Formula  Symmetry  Method  Volume of the unit cell (hexagonal axes) [Å³]  Number of atoms in the cell
Au2CuSn  R3m, no. 160  SevenNet-0 (machine-learned potential)  236.1  12